Simulation summary

Cd2MgHg2ZnS6 in Cm by LC-ωPBE (remark: doubtful: it includes the strain energy of another functional's geometry) → energy of mixing from Cd2Hg3ZnS6 and Cd2Mg3ZnS6 in the Cm structure 3.738 meV/atom